First-principles data

Q: What does r2SCAN give for SrNiZn2 (R-3m, rhombohedral)?
A: The unscreened Drude ħω_p is 5.25 eV, the minimum unscreened plasma energy over polarizations is 2.51 eV, the lowest plasmon energy is 10.96 eV, the LSPR quality factor −ε′/ε″ (λ = 633 nm) is 0.37, the absorptance averaged over the solar spectrum in the opaque limit is 36 % and the daylight transmission at 10 nm thickness is 36 %.

Task: estimate the SCAN result for LaScNiCu (Amm2, orthorhombic) (remark: doubtful).
Answer: ⟨v_F⟩ 3.237 10⁵ m/s

Task: estimate the r2SCAN result for NbVW4Mo2 (P-4m2, tetragonal).
Answer: intraband plasma frequency 6.82 eV, rms band velocity at the Fermi level 8.16 ×10⁵ m/s, ρλ 9.41 ×10⁻¹⁶ Ω m², smallest intraband plasma frequency 6.77 eV, maximum Drude plasma frequency 6.92 eV and product of bulk resistivity and mean free path (ρ_0λ) along the optimal axis 9.16 ×10⁻¹⁶ Ω m²

Q: What does r2SCAN give for Ag2TiTe3O12 (C2/m, monoclinic) (remark: has imaginary modes)?
A: The optical permittivity ε_opt is 4.15, the refractive index n is 2.04, the linear birefringence is 0.144, the below-gap reflectance is 0.117, the α_e is 31.8 Å³ per formula unit and the largest ω_LO among the polar modes is 825 cm⁻¹.

Task: estimate the HSEsol+SOC result for the (001) surface plane of PdAu2Al6 (Immm, orthorhombic) (12.6 Å film).
Answer: calculated band gap 0.00 eV

Task: estimate the r2SCAN result for a disordered solid solution of Gd2TiSnO7 (Fd-3m, cubic).
Answer: E_f -3.19 eV atom⁻¹

Q: What does HSE06 give for LaSbSiO6 (P-6c2, hexagonal)?
A: The net magnetization is 0.00 μB/atom.

Q: What does r2SCAN give for Hf2TiZn3 (P4/mmm, tetragonal)?
A: The interband part of Im ε(ω) at a photon energy of 0.5 eV is 45, the interband part of Im ε(ω) at a photon energy of 0.75 eV is 36, the interband part of Im ε(ω) at a photon energy of 1 eV is 30, the interband part of Im ε(ω) at a photon energy of 1.25 eV is 25, the interband part of Im ε(ω) at a photon energy of 1.5 eV is 33 and the interband part of Im ε(ω) at a photon energy of 2 eV is 25.

Q: What does r2SCAN give for LaZnAsN (R3m, rhombohedral)?
A: The a-axis lattice constant is 3.983 Å, the c-axis length is 18.13 Å, the D_calc is 5.864 g cm⁻³ and the avg. NN distance r_NN is 2.184 Å.

Task: estimate the r2SCAN with HSE06 band edges result for a sodium interstitial (Na_i) in alpha-quartz silicon dioxide (P3221, trigonal) (remark: further charges may be stable).
Answer: zero-phonon line for hole capture in charge state 0 6.30 eV, relaxation energy for hole capture in charge state 0 3.30 eV, mean phonon energy E_ph for capture of a hole by the 0 charge state 61 meV, lower bound to the Huang-Rhys S factor for hole capture at a centre in charge state 0 54.1, classical energy barrier for hole capture by multiphonon emission at charge 0 0.68 eV and luminescence band maximum for radiative capture of a hole by the defect with charge 0 3.00 eV

Task: estimate the r2SCAN + spin-orbit coupling result for electrons in 2H-MoS2 (P63/mmc) (remark: The undoped crystal's own electrons and holes change the coefficient by 10 μV/K or more up to 10¹⁸ per cm³ at 900 K, and the second set's often at heavier doping and lower temperature too. Those values hang on the gap, and on giving electrons and holes the same relaxation time. r2SCAN usually makes a gap too narrow. HSE06 gives these bands a gap of 1.46 eV).
Answer: Seebeck coefficient at 900 K and a carrier concentration of 1e+18 cm⁻³ -607 uV/K, Seebeck coefficient at 900 K and a carrier concentration of 1e+19 cm⁻³ -577 uV/K, Seebeck coefficient at 900 K and a carrier concentration of 1e+20 cm⁻³ -381 uV/K and Seebeck coefficient at 900 K and a carrier concentration of 1e+21 cm⁻³ -188 uV/K

Q: What does r2SCAN give for Sr2RhSi3 (Fmmm)?
A: The ρ × λ (worst axis) is 183 ×10⁻¹⁶ Ω m².